Computed values

1. BaMg2Zn2Ge2 (R-3m): r2SCAN meta-GGA formation energy per atom -0.3 eV per atom
2. Mo3WS6Te2 (P3m1): DFT (PBEsol) (remark: doubtful: it includes the strain energy of another functional's geometry) formation energy per atom -0.7 eV per atom
3. Na2Sr5Cl12 (C2/m): r²SCAN+rVV10 formation energy per atom -2.7 eV per atom
4. ZnHg2S2Se (C2): r2SCAN meta-GGA (remark: doubtful: it relaxed to a cell whose proportions differ from the given one's by over 8%) formation energy per atom -0.4 eV per atom
5. Al2Ti6C (Fm-3m): LAK (remark: doubtful: it includes the strain energy of another functional's geometry) formation energy per atom -0.4 eV per atom
6. Ta3NbMo4 (P4/mmm): r2SCAN meta-GGA formation energy per atom -0.2 eV per atom
7. Zn2HgS3 (Imm2): PET-OMAD-S+D3(BJ) (machine-learned potential) formation energy per atom -0.7 eV per atom
8. caesium bismuth telluride (C2/m): r²SCAN+rVV10 formation energy per atom -0.4 eV per atom
9. MgAg4F7 (C2/m): r2SCAN meta-GGA formation energy per atom -1.8 eV per atom
10. Sr2ZnIn3 (Cm): MACE-MPA-0 (machine-learned potential) formation energy per atom -0.4 eV per atom
11. InHgPSe (R3m): WC formation energy per atom -0.2 eV per atom
12. TaScYb2O6 (P2_1/c): r2SCAN meta-GGA formation energy per atom -3.5 eV per atom